HSE06 predicts that Rb₂O (dirubidium oxide) in R-3m has a unit-cell volume (hexagonal axes) of 578.2 Å³, a number of atoms in the cell of 18 and a volume per atom of 32.12 Å³.
PBEsol gives cubic lanthanum(III) oxide in Ia-3 a unit-cell volume of 1440 Å³ and a number of atoms in the cell of 80.
PBEsol gives NbSiC₂ in R3m a unit-cell volume (hexagonal axes) of 145.7 Å³ and a number of atoms in the cell of 12.
LDA gives ordered AlP₀.₅As₀.₅ in R-3m a unit-cell volume (hexagonal axes, 24 atoms) of 400.2 Å³.
r²SCAN+D3(BJ)-ATM predicts that Na3AuI4 in R-3m has a unit-cell volume (hexagonal axes) of 752.5 Å³ and a number of atoms in the cell of 24.
r²SCANh gives Ag15ZnTiP15N32 in I-4 a unit-cell volume of 1414 Å³ and a number of formula units Z of 2.
PBEsol gives CoLi₃O₄ in Cmmm (remark: not the ground state) a unit-cell volume (Z = 2) of 126.7 Å³ and a volume per atom of 7.919 Å³.
optB88-vdW gives Co₂YMg₂ in I4/mmm a unit-cell volume of 178.5 Å³ and a number of formula units Z of 2.
r2SCAN gives Cd₃MgS₄ in P-43m a unit-cell volume of 197.7 Å³ and a number of formula units Z of 1.
r²SCAN+rVV10 predicts that Cd₃Cu₂Cl₈ in C2/m has a unit-cell volume of 588.9 Å³, a number of atoms in the cell of 26 and a volume per atom of 22.65 Å³.
LDA predicts that Cu₂PtIr in P4mm has a unit-cell volume of 50.79 Å³ and a number of formula units Z of 1.
r2SCAN predicts that MoCo2Pt in I-4m2 has a unit-cell volume of 104.4 Å³, a number of atoms in the cell of 8 and a volume per atom of 13.05 Å³.
r2SCAN predicts that Ni₂Co₃Ba in P6/mmm has a unit-cell volume (6 atoms) of 93.41 Å³.
r2SCAN predicts that ScRhAl2 in Pnma has a unit-cell volume (32 atoms) of 544.3 Å³.
PBEsol predicts that Li4MoO5 in C2/c has a unit-cell volume of 404.0 Å³ and a number of formula units Z of 4.
r²SCAN+rVV10 gives Zn₂CdAs₂ in P4₂/nmc a unit-cell volume of 872.8 Å³, a number of atoms in the cell of 40 and a volume per atom of 21.82 Å³.